{"formula": "Gd2Co5B4", "sg": "Fmmm", "xc": "r2SCAN", "unit cell volume [Å³]": 499.0, "number of atoms in the cell": 44}
{"formula": "BaInSb", "sg": "No. 156", "xc": "r2SCAN", "unit cell volume (Z = 1) [Å³]": 109.7}